Computed values

HgSiN2 (Pna21) was studied in Boltzmann equation in r²SCAN, where its r2SCAN BTE coherent share of κ_lat at 300 K equals 6.10 %, its ratio of κL in the most conductive direction to that in the least conductive at 300 K (Boltzmann transport, r²SCAN) equals 1.20, its smallest eigenvalue of the κL tensor at 300 K (r2SCAN-BTE) equals 4.65 W/m-K, its mean fractional phonon linewidth at T = 300 K from r²SCAN Boltzmann transport calculations equals 1.29 % and its average lattice thermal conductivity at 300 K from the Boltzmann transport equation with r2SCAN equals 5.16 W/m-K.
Sc3Te2Se (C2/m) was studied in r²SCAN, where its C46 equals 20.2 GPa.
Within r²SCAN, CaZnF4 (I41/amd) is found to have an E_form of -3.3 eV atom⁻¹.
Within r²SCAN+rVV10 shifted to the HSE06 gap, Cs2LiAgSe2 (Ibam) is found to have a n (E ∥ a, λ = 589 nm) of 2.41, a refractive index along the b axis at 589 nm of 2.33 and a refractive index for 589 nm light polarised parallel to the c-axis of 2.41.
Within a dielectric-dependent hybrid+SOC, YIn0.75Al0.25O3/PbTiO3 on a (001) PbTiO3 substrate is found to have a valence band offset (YIn0.75Al0.25O3 relative to PbTiO3) of -0.858 eV, a theoretical band gap of YIn0.75Al0.25O3 of 5.323 eV and a theoretical band gap of PbTiO3 of 2.467 eV.
Within r²SCAN, Sc7Zr2 (P-31m) is found to have a distance between nearest scandium atoms of 3.22 Å and a shortest Sc–Zr bond length of 3.22 Å.
Within r²SCAN with HSE06 band edges, Mg(i) in Mg5CdO6 (C2/m) (in the growth regime where the defect forms most readily) (remark: further charges may be stable) is found to have a defect formation energy of the +2 charge state for EF at the valence band edge of 1.97 eV.
Within PET-OMAD-S (machine-learned potential), BaCa4Cd (P4/mmm) (remark: without LO-TO splitting) is found to have a highest phonon wavenumber at q = 0 (without LO–TO splitting) of 160 cm^-1.